DFT results

formula  space group  system  functional  net spin magnetic moment per cell [Bohr magnetons]  largest atomic spin magnetic moment [Bohr magnetons]
O4 Pb3  P4_2/mbc  arsenic atom occupying an oxygen lattice site (site 1 of 2), 1 in every 16 substituted  r2SCAN  1  0.435